Calculations on Hf3Cu2Al7 (R-3m) with r²SCAN yield an imaginary part of the interband dielectric function at 0.5 eV of 60, an imaginary part of the interband dielectric function at 0.75 eV of 44, an imaginary part of the interband dielectric function at 1 eV of 41, an imaginary part of the interband dielectric function at 1.25 eV of 43, an imaginary part of the interband dielectric function at 1.5 eV of 34 and an imaginary part of the interband dielectric function at 2 eV of 28. Calculations on CsMnICl2 (R-3m) with r²SCAN+U+rVV10 shifted to the HSE06 gap yield a refractive index n (λ → ∞) of 1.83, a high-frequency relative permittivity of 3.36, a real refractive index (589 nm) of 1.88, a birefringence Δn at long wavelengths of 0.004, a birefringence at 589 nm of 0.009 and an Abbe value of 25. With r²SCAN, we obtain for LiVCoAl (F-43m) an average electron effective mass of 0.65 mₑ. Calculations on Dy2Mn12P7 (P-6) with r²SCAN yield a dysprosium 5d occupation number per atom of 2.5, an occupied Dy 5d band center relative to the Fermi level of -3.37 eV, a manganese 3d occupation number per atom of 5.8, an occupied Mn 3d band center relative to the Fermi level of -2.77 eV, a phosphorus 3p occupation number per atom of 4.0 and an occupied P 3p band center relative to the Fermi level of -4.79 eV. With HSE06, we obtain for CsZr3F13 (R-3m) a bulk modulus calculated with the HSE06 hybrid functional of 37 GPa, a modulus of rigidity from HSE06 of 18 GPa and an elastic modulus E at the HSE06 level of 47 GPa. Calculations on YBi2 (Pnma) with r²SCAN+rVV10 yield a real part of the dielectric function at 633 nm of 7.8 and an optical dielectric constant (imaginary part, 633 nm) of 29. With r²SCAN and r²SCAN+rVV10, we obtain for ZrS2 (R-3m) a maximum polar-mode LO frequency ωLO of 349 cm⁻¹. With PBEsol+SOC, we obtain for a slab model of the (111) surface of SrTl3 (approximately 8 Å thick) (remark: doubtful: the k-mesh, or the interpolation on it, may be too coarse) a density of states within about 0.2 eV of the Fermi energy of 0.662 states/eV per atom. Calculations on a neutral vacant hydrogen site (Va_H) (site 1 of 2) in K4H3Cl (Cmmm) (periodic cell with 48 atoms) with r²SCAN+rVV10 yield a total spin magnetic moment of the cell of 1 μ_B and a largest on-site spin moment of 0.024 μ_B. With r²SCAN, we obtain for the neutral gallium self-interstitial (Ga_i) in ordered GaAs0.125Sb0.875 (Amm2) (relative to the pure elements, supercell of 32 atoms) (remark: doubtful) a formation energy of 2.09 eV. With r²SCAN+U, we obtain for Li3Cu3Ni2O8 (R-3m) a ΔHf of -1.25 eV atom⁻¹. With r²SCAN+rVV10, we obtain for Fr2PaI6 (Fm-3m) an energy above the convex hull of 0.0 meV atom⁻¹, a density of 5.63 g cm⁻³ and a DFT+SOC formation energy of -1.487 eV atom⁻¹.